crystal & symmetry & method & result \\
\hline
cubic Ca$_3$Cu$_6$Si$_2$ & #229 & r2SCAN meta-GGA & quadrupole coupling size (Cu) 24.6 MHz; highest NQR line (Cu) 12.4 MHz; field gradient Vzz (Si) -1.79 ×10²¹ V/m²; field gradient's asymmetry (Si) 0.00 \\
monoclinic NaMoO$_3$(IO$_3$) & #4 & r2SCAN meta-GGA & quadrupole coupling size (Mo) 3.48 MHz; highest NQR line (Mo) 0.952 MHz; field gradient Vzz (I) -54.2 ×10²¹ V/m²; field gradient's asymmetry (I) 0.21; quadrupole coupling size (I) 902 MHz; highest NQR line (I) 268 MHz \\